| crystal | symmetry | case | experiment | theory | remark | result |
|---|---|---|---|---|---|---|
| Ba₂Te₇O₁₆ | C2, monoclinic | - | - | PBE0 | - | formation energy -1.3 eV/atom |
| InBiS | C2/m, monoclinic | (401̄)-oriented surface, Bi termination above InS, from the bulk band edges | - | r2SCAN+rVV10 | - | surface ionization energy 5.0 eV |
| CuTlPO₄ | C2/c, monoclinic | - | - | r2SCAN+U | - | mean Bader basin volume (Tl) 30.8 Å³; mean Bader basin volume (Cu) 11.9 Å³; mean Bader basin volume (P) 2.8 Å³; mean Bader basin volume (O) 14.8 Å³ |
| B4C | Cm | - | B4C (R-3m): Young's modulus = 450 GPa (technical ceramic); B4C (phase not stated): shear modulus = 190 GPa (ceramic, 298 K, dense single-phase) | DFT (r2SCAN) | - | shear modulus 212 GPa; Young's modulus 494 GPa |
| YbBPO₅ | P3₂21, trigonal | - | - | DFT (r2SCAN) | - | electron density of states mass 0.47 m_e; effective density of conduction states at 300 K 8.1e+18 per cm³; distance to the next conduction band 1.88 eV; distance to the next valence band 0.00 eV |
| RbB2PO6 | Pna21 | (120) surface | - | DFT (r2SCAN) | perhaps lowered by a distortion | surface energy 0.5 J/m2 |
| VWTaC3 | P3m1 | (11-20) surface, 9.2 Å film | - | hybrid DFT (HSE06) | - | work function 4.1 eV |
| Ir₃Ti₂Zr | P4/mmm, tetragonal | - | - | DFT (r2SCAN) | - | unscreened plasma energy of free electrons 3.71 eV; least unscreened plasma energy over polarisations 2.14 eV; lowest plasmon 13.10 eV; sunlight absorbed by an opaque piece 42 %; daylight through a 10 nm film 14 %; width of hyperbolic range 0.00 eV |
| BaCo₃P₄O₁₄ | P2₁/c, monoclinic | - | - | r2SCAN+U | - | bulk over shear modulus 1.97; longitudinal sound speed 6.09 km/s; transverse sound speed 3.35 km/s; mean sound speed 3.73 km/s; Debye temperature 484 K; minimum lattice thermal conductivity 1.4 W/(m K) |
| Al₂GaIn₃As₆ | C222, orthorhombic | lattice parameters set to In₃GaAl₂Sb₆ values | - | DFT (r2SCAN) | - | mean distance to the nearest neighbour 2.717 Å; mean distance from the As site to its 4 nearest neighbours 2.755 Å |
| NaCa₆O₈ | P2₁/c, monoclinic | - | - | r2SCAN+U | - | density 3.21 g/cm³; energy above competing phases 26 meV/atom |
| C₁₄H₁₅BrO₄S | P1̄, triclinic | - | - | r2SCAN+rVV10 | - | nearest neighbours (C–H) 1.08 Å; nearest neighbours (C–O) 1.21 Å; nearest neighbours (C–C) 1.36 Å; nearest neighbours (O–S) 1.50 Å; nearest neighbours (C–Br) 1.91 Å |
| Pd₂P₂O₇ | C2/c, monoclinic | for T = 600 K | - | DFT (r2SCAN) | - | lattice thermal conductivity within one 100 nm grain (a) 3.0 W/(m K); lattice thermal conductivity within one 100 nm grain (b) 1.9 W/(m K); lattice thermal conductivity within one 100 nm grain (c) 2.2 W/(m K) |
| Y2TaNbO8 | Pnc2 | at 12 GPa | - | DFT (r2SCAN) | doubtful | hole mass (harmonic mean over directions) 3.715 m_e |
| CuNiLa₂ | Amm2, orthorhombic | - | - | DFT (r2SCAN) | - | density of states within about 0.2 eV of the Fermi level 0.941 states/eV per atom; mean Fermi velocity 3.247 10⁵ m/s; energy relative to the P21/m structure 7.75 meV/atom |
| PtCoF₆ | R3̄, rhombohedral | -0.8% (101̄0) biaxial strain | - | DFT-PBEsol | - | lowest optical phonon at the zone centre (negative if imaginary) 137.1 cm⁻¹ |
| CoW₂MgP₄ | P6̄m2, hexagonal | - | - | r2SCAN+rVV10 | - | formation energy -0.4 eV/atom |
| ZnS | P3m1, trigonal | (101̄0)-plane biaxial strain: +2%, cell clamped out of plane | - | DFT-PBEsol | - | lowest optical phonon at the zone centre (negative if imaginary) 27.45 cm⁻¹ |
| Al₅Ni₃Pt₂ | P4/mmm, tetragonal | - | - | BLYP | doubtful: it includes the strain energy of another functional's geometry | formation energy -0.7 eV/atom |
| Ir₃CoY₂Ge₄ | P4̄m2, tetragonal | - | - | DFT (r2SCAN) | - | states at the Fermi level 0.54 per eV per atom |
| Ga₂Pd₂LuBa | P3̄m1, trigonal | - | - | DFT-PBEsol | - | lowest optical phonon at the zone centre (negative if imaginary) 54.92 cm⁻¹; resistivity from phonons at 300 K (in the basal plane) 26.41 μΩ cm; resistivity from phonons at 300 K (along c) 72.54 μΩ cm; electron-phonon coupling constant λ 0.490; electrons' mean free path at 300 K 4.553 nm |
| Nb₂TaTiN₄ | P4mm, tetragonal | - | - | OFR2 | - | density of states within about 0.2 eV of the Fermi level 0.444 states/eV per atom |
| BiCa₂F | P2₁/c, monoclinic | Biᵢ center | - | r2SCAN+rVV10 with HSE06 band edges | - | unpaired electrons (charge +2) 1; unpaired electrons (charge +1) 0.00; unpaired electrons (charge 0) 1; unpaired electrons (charge -1) 0.00 |
| B₂AsBi | P4̄m2, tetragonal | lattice parameters set to B₂AsSb values | - | hybrid DFT (HSE06) | - | calculated band gap 0.9 eV |
| Co₂TaSc₂ | Cmmm, orthorhombic | - | - | AM05 | - | density of states within about 0.2 eV of the Fermi level 1.176 states/eV per atom |
| TaRhBa₂O₆ | Fm3̄m, cubic | - | - | DFT (LDA) | - | shear modulus (Hill average) 107.7 GPa; Young's modulus (Hill average) 274.2 GPa; elastic constant C11 395.3 GPa; elastic constant C12 105.0 GPa; elastic constant C44 87.99 GPa |
| Cu₄Sc₃Si₄ | C2/m, monoclinic | Pb_Si center (3-fold site), 1 of 12 replaced | - | DFT (r2SCAN) | - | substitution energy 1.6 eV |
| CaSi₂O₅ | P1̄, triclinic | N_O center, 2i site at (0.48, 0.28, 0.12), under the growth conditions most favorable for the defect | - | r2SCAN with HSE06 band edges | - | formation energy with Fermi level at valence band top (charge +2) 0.33 eV; formation energy with Fermi level at valence band top (charge 0) 2.55 eV; formation energy with Fermi level at valence band top (charge -1) 4.57 eV |
| AlTe | P6̄m2, hexagonal | - | - | r2SCAN+rVV10 | - | electron mass (in the ab plane) 0.36 m_e; electron mass (along c) 1.1 m_e |
| InAuMgCa | Cmc2₁, orthorhombic | - | - | DFT (r2SCAN) | - | states at Fermi level with spin-orbit coupling 0.41 per eV per atom |
| Mo₂Hg₂O₇ | P1̄, triclinic | - | - | DFT (r2SCAN) | - | electron Frohlich coupling 2.39; electron polaron binding 118 meV; electron polaron mass 1.7 m_e; hole Frohlich coupling 3.14; hole polaron binding 168 meV |
| InZrSc | P6₃/mmc, hexagonal | (0001)-oriented surface, half a plane of Zr termination above ScIn | - | DFT (r2SCAN) | - | surface energy 1.6 J/m2 |